Computed values

MgCl6 (C2/m) by r2SCAN+rVV10 -> total magnetic moment 0.00 μB per formula unit